Simulation summary

formula & space group & method & result \\
\hline
B₂Eu₃O₆ & C2/c & r2SCAN meta-GGA & principal EFG component Vzz at the B site 2.66 ×10²¹ V/m²; electric field gradient asymmetry η at the boron nucleus 0.03; B quadrupolar coupling constant CQ (absolute value) 2.61 MHz; highest nuclear quadrupole resonance frequency of boron 1.30 MHz \\
NaLa(SO₄)₂·H₂O & P3₁21 & r2SCAN meta-GGA & principal EFG component Vzz at the S site 0.23 ×10²¹ V/m²; electric field gradient asymmetry η at the sulfur nucleus 0.83; S quadrupolar coupling constant CQ (absolute value) 0.382 MHz; highest nuclear quadrupole resonance frequency of sulfur 0.212 MHz \\
W2C & Pnnm & r2SCAN meta-GGA & principal EFG component Vzz at the W site -12.8 ×10²¹ V/m²; electric field gradient asymmetry η at the tungsten nucleus 0.16; principal EFG component Vzz at the C site -0.42 ×10²¹ V/m²; electric field gradient asymmetry η at the carbon nucleus 0.93 \\
KN₇P₄ & Pnma & r2SCAN meta-GGA & principal EFG component Vzz at the K site -1.72 ×10²¹ V/m²; electric field gradient asymmetry η at the potassium nucleus 0.15; K quadrupolar coupling constant CQ (absolute value) 2.50 MHz; highest nuclear quadrupole resonance frequency of potassium 1.26 MHz \\
GaRu₂Sc₂ & P4/mbm & r2SCAN meta-GGA & principal EFG component Vzz at the Sc site 3.73 ×10²¹ V/m²; electric field gradient asymmetry η at the scandium nucleus 0.79; Sc quadrupolar coupling constant CQ (absolute value) 19.9 MHz; highest nuclear quadrupole resonance frequency of scandium 3.97 MHz; principal EFG component Vzz at the Ru site 7.39 ×10²¹ V/m²; electric field gradient asymmetry η at the ruthenium nucleus 0.55 \\
Cl₃SrTl & Cmcm & r²SCAN+rVV10 & principal EFG component Vzz at the Tl site 3.16 ×10²¹ V/m²; electric field gradient asymmetry η at the thallium nucleus 0.43; principal EFG component Vzz at the Sr site 2.37 ×10²¹ V/m²; electric field gradient asymmetry η at the strontium nucleus 0.16; Sr quadrupolar coupling constant CQ (absolute value) 17.5 MHz; highest nuclear quadrupole resonance frequency of strontium 2.91 MHz \\
Bi₂CuF₁₂ & P1̄ & r²SCAN+U+rVV10 & principal EFG component Vzz at the Bi site 13.2 ×10²¹ V/m²; electric field gradient asymmetry η at the bismuth nucleus 0.59; Bi quadrupolar coupling constant CQ (absolute value) 135 MHz; highest nuclear quadrupole resonance frequency of bismuth 21.9 MHz; principal EFG component Vzz at the Cu site 25.9 ×10²¹ V/m²; electric field gradient asymmetry η at the copper nucleus 0.82 \\
Mg₁₄MnO₁₆Sr & Pmmm & r²SCAN+U & principal EFG component Vzz at the Sr site -12.6 ×10²¹ V/m²; electric field gradient asymmetry η at the strontium nucleus 0.28; Sr quadrupolar coupling constant CQ (absolute value) 93.0 MHz; highest nuclear quadrupole resonance frequency of strontium 15.4 MHz; principal EFG component Vzz at the Mn site -8.31 ×10²¹ V/m²; electric field gradient asymmetry η at the manganese nucleus 0.42 \\
Br₆NaRbTc & P3̄1c & r²SCAN+rVV10 & principal EFG component Vzz at the Rb site -1.26 ×10²¹ V/m²; electric field gradient asymmetry η at the rubidium nucleus 0.00; Rb quadrupolar coupling constant CQ (absolute value) 4.06 MHz; highest nuclear quadrupole resonance frequency of rubidium 2.03 MHz; principal EFG component Vzz at the Na site 0.32 ×10²¹ V/m²; electric field gradient asymmetry η at the sodium nucleus 0.01 \\
ordered Zr₁.₅Ti₀.₅Zn & P4/mmm & r2SCAN meta-GGA & principal EFG component Vzz at the Ti site 3.01 ×10²¹ V/m²; electric field gradient asymmetry η at the titanium nucleus 0.00; Ti quadrupolar coupling constant CQ (absolute value) 18.0 MHz; highest nuclear quadrupole resonance frequency of titanium 3.85 MHz; principal EFG component Vzz at the Zn site -1.30 ×10²¹ V/m²; electric field gradient asymmetry η at the zinc nucleus 0.00 \\
Ca4SiSb & P4/mmm & r2SCAN meta-GGA & principal EFG component Vzz at the Ca site -0.99 ×10²¹ V/m²; electric field gradient asymmetry η at the calcium nucleus 0.51; Ca quadrupolar coupling constant CQ (absolute value) 0.972 MHz; highest nuclear quadrupole resonance frequency of calcium 0.203 MHz; principal EFG component Vzz at the Si site 0.33 ×10²¹ V/m²; electric field gradient asymmetry η at the silicon nucleus 0.00 \\
AsBFH₄NO₄ & Cc & r²SCAN+rVV10 & principal EFG component Vzz at the F site 14.6 ×10²¹ V/m²; electric field gradient asymmetry η at the fluorine nucleus 0.06 \\
YInMo2O8 & P-3m1 & r²SCAN+U & principal EFG component Vzz at the Y site -4.23 ×10²¹ V/m²; electric field gradient asymmetry η at the yttrium nucleus 0.00; principal EFG component Vzz at the In site -4.69 ×10²¹ V/m²; electric field gradient asymmetry η at the indium nucleus 0.00; In quadrupolar coupling constant CQ (absolute value) 87.6 MHz; highest nuclear quadrupole resonance frequency of indium 14.6 MHz \\
ordered ScSb₀.₅P₀.₅ & P6₃/mmc & r2SCAN meta-GGA & principal EFG component Vzz at the Sc site -0.84 ×10²¹ V/m²; electric field gradient asymmetry η at the scandium nucleus 0.00; Sc quadrupolar coupling constant CQ (absolute value) 4.49 MHz; highest nuclear quadrupole resonance frequency of scandium 0.963 MHz; principal EFG component Vzz at the Sb site -5.22 ×10²¹ V/m²; electric field gradient asymmetry η at the antimony nucleus 0.00 \\
Ca₂IrLa & Pnma & r2SCAN meta-GGA & principal EFG component Vzz at the Ca site 2.02 ×10²¹ V/m²; electric field gradient asymmetry η at the calcium nucleus 0.77; Ca quadrupolar coupling constant CQ (absolute value) 1.99 MHz; highest nuclear quadrupole resonance frequency of calcium 0.399 MHz \\
CrSbO5 & C2/c & r²SCAN+U & principal EFG component Vzz at the Cr site -6.26 ×10²¹ V/m²; electric field gradient asymmetry η at the chromium nucleus 0.89; Cr quadrupolar coupling constant CQ (absolute value) 22.7 MHz; highest nuclear quadrupole resonance frequency of chromium 12.8 MHz; principal EFG component Vzz at the Sb site -13.4 ×10²¹ V/m²; electric field gradient asymmetry η at the antimony nucleus 0.39 \\